When AgHf4N3 (space group R-3m) is calculated with DFT-r2SCAN, the mean Bader charge on silver atoms is -1.03 e, the mean Bader charge on hafnium atoms is 1.76 e and the mean Bader charge on nitrogen atoms is -2.01 e.
When BaCs4O18P6 (space group P31c) is calculated with DFT-r2SCAN, the mean Bader charge on cesium atoms is 0.91 e, the mean Bader charge on barium atoms is 1.75 e, the mean Bader charge on phosphorus atoms is 3.84 e and the mean Bader charge on oxygen atoms is -1.58 e.